Simulation summary

DFT (PBEsol) run on B7N4P3 (I-4m2) finished: conventional cell volume (28 atoms) = 226.2 Å³
hybrid DFT (HSE06) run on TiNbRu2Co2 (Imm2) finished: unit cell volume = 162.2 Å³, number of formula units Z = 2